{"formula": "triclinic C12H16Cl3N8Rh", "sg": "P-1, #2", "xc": "r2SCAN+rVV10", "E_f [eV per atom]": -0.14}
{"formula": "BaPd3Rh4O12", "sg": "Im-3", "xc": "r2SCAN meta-GGA", "Fermi-level density of states [per eV per atom]": 0.50}